DFT results

| Formula | Symmetry | Functional | Remark | Onset of direct absorption at 1 per μm [eV] | Calculated onset above band gap [eV] | Onset of direct absorption at 10 per μm [eV] | Direct absorption at 589 nm [per μm] | Efficiency of an ideal solar cell 0.5 μm thick by direct absorption [%] |
|---|---|---|---|---|---|---|---|---|
| YAlS3 | Ama2 | r2SCAN+rVV10 shifted to the HSE06 gap | - | 3.54 | 0.25 | 4.08 | 0.00 | 1.3 |
| CaCoF5 | C2/m | r2SCAN+U shifted to the HSE06 gap | - | 4.83 | 0.31 | 5.48 | 0.00 | 0.0 |
| K2AgSrCl5 | Cmc21 | r2SCAN+rVV10 shifted to the HSE06 gap | - | 4.65 | 0.10 | 6.80 | 0.00 | 0.0 |
| Ca2SeF2 | I4/mmm | r2SCAN shifted to the HSE06 gap | - | 4.10 | 0.43 | 4.37 | 0.00 | 0.0 |
| Rb3Ca2Br3Cl4 | Immm | r2SCAN+rVV10 shifted to the HSE06 gap | - | 6.03 | 0.35 | 6.76 | 0.00 | 0.0 |
| Bi6UO12 | R-3 | r2SCAN shifted to the HSE06 gap | - | 4.15 | 0.83 | 4.42 | 0.00 | 0.3 |
| Tl2HgThBr6 | R3 | r2SCAN+rVV10 shifted to the HSE06 gap | - | 4.13 | 0.11 | 4.23 | 0.00 | 0.0 |
| Li4BiInO6 | C2 | r2SCAN shifted to the HSE06 gap | - | 3.71 | 0.30 | 4.16 | 0.00 | 0.5 |
| Sm3BiO7 | Cmcm | r2SCAN shifted to the HSE06 gap | 4f levels left out | 3.02 | 0.34 | 3.71 | 0.00 | 3.8 |
| C18H36Cl4N8O6Pt | P-1 | r2SCAN+rVV10 shifted to the HSE06 gap | - | 3.46 | 0.17 | 4.37 | 0.00 | 0.8 |
| C7H2NBr3 | P21/m | r2SCAN+rVV10 shifted to the HSE06 gap | - | 4.09 | 0.12 | 4.17 | 0.00 | 0.0 |
| C6H18Si2Te | C2/c | r2SCAN+rVV10 shifted to the HSE06 gap | - | 5.13 | 0.21 | 6.08 | 0.00 | 0.0 |
| KAm2NbO6 | C2/m | r2SCAN shifted to the HSE06 gap | - | 3.01 | 0.05 | 4.76 | 0.00 | 4.2 |
| SnGeCl4 | C2/m | r2SCAN+rVV10 shifted to the HSE06 gap | - | 3.54 | 0.34 | 4.23 | 0.00 | 1.0 |
| NiCo2Ti3(PO4)6 | R3 | r2SCAN+U shifted to the HSE06 gap | - | 3.78 | 0.19 | 4.22 | 0.00 | 0.4 |
| Gd(NO3)3·6H2O | P-1 | r2SCAN+rVV10 shifted to the HSE06 gap | - | 5.87 | 0.47 | 6.53 | 0.00 | 0.0 |
| RbBiBe2F8 | R32 | r2SCAN shifted to the HSE06 gap+SOC | - | 6.00 | 0.00 | 6.00 | 0.00 | 0.0 |
| Ca2AcSbO6 | Pc | r2SCAN shifted to the HSE06 gap | - | 5.88 | 0.37 | 6.34 | 0.00 | 0.0 |
| KNa2NpF6 | R3 | r2SCAN shifted to the HSE06 gap | - | 3.28 | 0.17 | 5.28 | 0.00 | 1.3 |
| Cs2NaTl3Cl6 | C2/m | r2SCAN+rVV10 shifted to the HSE06 gap | - | 4.62 | 0.29 | 5.13 | 0.00 | 0.0 |
| C10H13ClN2O4 | P21 | r2SCAN+rVV10 shifted to the HSE06 gap | - | 3.74 | 0.14 | 3.84 | 0.00 | 0.4 |
| CaMn2F10 | C2 | r2SCAN+U shifted to the HSE06 gap | - | 4.60 | 0.58 | 5.19 | 0.00 | 0.0 |
| stillwellite (CeSiBO5) | P31 | r2SCAN+U shifted to the HSE06 gap | - | 4.95 | 0.26 | 8.08 | 0.00 | 0.0 |
| cobalt aluminum oxide | P3m1 | r2SCAN+U shifted to the HSE06 gap | - | 4.79 | 0.41 | 6.88 | 0.00 | 0.0 |